First-principles data

DFT (r2SCAN) gives Zr2NiGa3 (P2/m) a volume of the unit cell (Z = 2) of 199.2 Å³.
DFT (r2SCAN) gives Li2TaNbSe6 (R3) a volume of the unit cell (hexagonal axes) of 669.0 Å³ and a number of formula units Z of 3.
DFT (PBE) gives rock-salt HgTe (Fm-3m) a volume of the unit cell of 234.6 Å³, a number of formula units Z of 4 and a volume per atom of 29.32 Å³.
r2SCAN+U gives Fe3Pb4O8Cl (P4/mmm) a volume of the unit cell of 236.8 Å³ and a number of formula units Z of 1.